DFT results

With r²SCAN, we obtain for ZrFeP in Pnma a vibrational entropy at 50 K of 3.6 J/(mol K), a vibrational entropy at 100 K of 18.9 J/(mol K), a vibrational entropy at 200 K of 52.2 J/(mol K), a vibrational entropy at 298 K of 77.7 J/(mol K), a vibrational entropy at 600 K of 126.9 J/(mol K) and a vibrational entropy at 1000 K of 164.4 J/(mol K).

Calculations on C16H18Cs2N4O12V2 in P-1 with r2SCAN+rVV10 yield a vibrational entropy at 50 K of 103 J/(mol K), a vibrational entropy at 100 K of 248 J/(mol K), a vibrational entropy at 200 K of 502 J/(mol K), a vibrational entropy at 298 K of 713 J/(mol K), a vibrational entropy at 600 K of 1253 J/(mol K) and a vibrational entropy at 1000 K of 1771 J/(mol K).

With r2SCAN+U, we obtain for MnSnGeO6 in P42nm a vibrational entropy at 50 K of 3.6 J/(mol K), a vibrational entropy at 100 K of 23.4 J/(mol K), a vibrational entropy at 200 K of 79.2 J/(mol K), a vibrational entropy at 298 K of 135.0 J/(mol K), a vibrational entropy at 600 K of 263.7 J/(mol K) and a vibrational entropy at 1000 K of 371.7 J/(mol K).

With r²SCAN, we obtain for SrSnSiO5 in C2/c a vibrational entropy at 50 K of 12.0 J/(mol K), a vibrational entropy at 100 K of 38.4 J/(mol K), a vibrational entropy at 200 K of 97.6 J/(mol K), a vibrational entropy at 298 K of 148.0 J/(mol K), a vibrational entropy at 600 K of 261.6 J/(mol K) and a vibrational entropy at 1000 K of 357.6 J/(mol K).

Calculations on Hf2TiS6 in C2/m with r2SCAN+rVV10 yield a vibrational entropy at 50 K of 28.8 J/(mol K), a vibrational entropy at 100 K of 81.0 J/(mol K), a vibrational entropy at 200 K of 181.8 J/(mol K), a vibrational entropy at 298 K of 258.3 J/(mol K), a vibrational entropy at 600 K of 406.8 J/(mol K) and a vibrational entropy at 1000 K of 519.3 J/(mol K).

Calculations on Ti2AlC MAX phase in P63/mmc with r²SCAN yield a vibrational entropy at 50 K of 1.6 J/(mol K), a vibrational entropy at 100 K of 12.4 J/(mol K), a vibrational entropy at 200 K of 43.6 J/(mol K), a vibrational entropy at 298 K of 71.6 J/(mol K), a vibrational entropy at 600 K of 132.0 J/(mol K) and a vibrational entropy at 1000 K of 180.8 J/(mol K).

With r²SCAN, we obtain for Ba2YAuO6 in Fm-3m a vibrational entropy at 50 K of 22 J/(mol K), a vibrational entropy at 100 K of 76 J/(mol K), a vibrational entropy at 200 K of 175 J/(mol K), a vibrational entropy at 298 K of 251 J/(mol K), a vibrational entropy at 600 K of 407 J/(mol K) and a vibrational entropy at 1000 K of 530 J/(mol K).

Calculations on RhNbO4 in P2/c with r²SCAN yield a vibrational entropy at 50 K of 4.2 J/(mol K), a vibrational entropy at 100 K of 19.2 J/(mol K), a vibrational entropy at 200 K of 60.6 J/(mol K), a vibrational entropy at 298 K of 99.6 J/(mol K), a vibrational entropy at 600 K of 187.2 J/(mol K) and a vibrational entropy at 1000 K of 259.8 J/(mol K).

Calculations on AgInCr4Se8 in F-43m with r²SCAN yield a vibrational entropy at 50 K of 50 J/(mol K), a vibrational entropy at 100 K of 160 J/(mol K), a vibrational entropy at 200 K of 344 J/(mol K), a vibrational entropy at 298 K of 472 J/(mol K), a vibrational entropy at 600 K of 707 J/(mol K) and a vibrational entropy at 1000 K of 883 J/(mol K).

Calculations on ErBi2O4I in P4/mmm with r²SCAN yield a vibrational entropy at 50 K of 32.0 J/(mol K), a vibrational entropy at 100 K of 85.6 J/(mol K), a vibrational entropy at 200 K of 171.2 J/(mol K), a vibrational entropy at 298 K of 236.0 J/(mol K), a vibrational entropy at 600 K of 364.0 J/(mol K) and a vibrational entropy at 1000 K of 463.2 J/(mol K).

With r²SCAN, we obtain for Mg3IrO6 in R-3 a vibrational entropy at 50 K of 7 J/(mol K), a vibrational entropy at 100 K of 31 J/(mol K), a vibrational entropy at 200 K of 101 J/(mol K), a vibrational entropy at 298 K of 167 J/(mol K), a vibrational entropy at 600 K of 315 J/(mol K) and a vibrational entropy at 1000 K of 436 J/(mol K).

Calculations on SrZnO2 in Pnma with r²SCAN yield a vibrational entropy at 50 K of 6.4 J/(mol K), a vibrational entropy at 100 K of 26.4 J/(mol K), a vibrational entropy at 200 K of 66.8 J/(mol K), a vibrational entropy at 298 K of 98.4 J/(mol K), a vibrational entropy at 600 K of 162.0 J/(mol K) and a vibrational entropy at 1000 K of 211.6 J/(mol K).

Calculations on LaIn2 in Imma with r²SCAN yield a vibrational entropy at 50 K of 25.2 J/(mol K), a vibrational entropy at 100 K of 62.7 J/(mol K), a vibrational entropy at 200 K of 110.1 J/(mol K), a vibrational entropy at 298 K of 139.2 J/(mol K), a vibrational entropy at 600 K of 190.8 J/(mol K) and a vibrational entropy at 1000 K of 228.9 J/(mol K).

With r²SCAN, we obtain for Tb5O4(SeO3)2Cl3 in C2/m a vibrational entropy at 50 K of 52 J/(mol K), a vibrational entropy at 100 K of 162 J/(mol K), a vibrational entropy at 200 K of 358 J/(mol K), a vibrational entropy at 298 K of 510 J/(mol K), a vibrational entropy at 600 K of 820 J/(mol K) and a vibrational entropy at 1000 K of 1064 J/(mol K).

With r2SCAN+U, we obtain for orthorhombic perovskite CaCrO3 a vibrational entropy at 50 K of 2.5 J/(mol K), a vibrational entropy at 100 K of 15.5 J/(mol K), a vibrational entropy at 200 K of 52.5 J/(mol K), a vibrational entropy at 298 K of 86.5 J/(mol K), a vibrational entropy at 600 K of 161.5 J/(mol K) and a vibrational entropy at 1000 K of 222.5 J/(mol K).

Calculations on MnSn2(BO3)2 in C2/m with r2SCAN+U+rVV10 yield a vibrational entropy at 50 K of 26 J/(mol K), a vibrational entropy at 100 K of 70 J/(mol K), a vibrational entropy at 200 K of 155 J/(mol K), a vibrational entropy at 298 K of 224 J/(mol K), a vibrational entropy at 600 K of 375 J/(mol K) and a vibrational entropy at 1000 K of 503 J/(mol K).